Formula, Space group, Case, Method, Result
CaLa2Se3, "Immm, No. 71", -, r2SCAN+rVV10, average Bader volume of Ca 14.0 Å³; average Bader volume of La 23.5 Å³; average Bader volume of Se 34.4 Å³
CuNi2Te3, "P21/m, No. 11", -, r2SCAN+rVV10, volume 21.1 Å³ per atom
(001) Co(BF4)F surface, "C2/c, No. 15", "terminated by half a layer of Co, with F beneath", r2SCAN+U, sphere-integrated magnetic moment of the topmost cobalt atoms 2.55 μ_B
Ba2Y(BO3)2Cl, "P21/m, No. 11", -, r²SCAN, volume 16.0 Å³ per atom